Calculated properties

| Crystal | Symmetry | Functional | Remark | Result |
|---|---|---|---|---|
| Sr4ZrN4 | P-1, no. 2 | HSE06+SOC | - | undoped carriers of each sign (900 K) 2e+15 per cm³ |
| SrMg2Sb2 | P-3m1, no. 164 | r2SCAN+SOC | The undoped crystal's own electrons and holes change the coefficient by 10 μV/K or more up to 10¹⁸ per cm³ at 900 K, and the second set's often at heavier doping and lower temperature too. Those values hang on the gap, and on giving electrons and holes the same relaxation time. r2SCAN usually makes a gap too narrow. HSE06 gives these bands a gap of 1.27 eV | undoped carriers of each sign (600 K) 1e+15 per cm³; undoped carriers of each sign (900 K) 7.8e+16 per cm³ |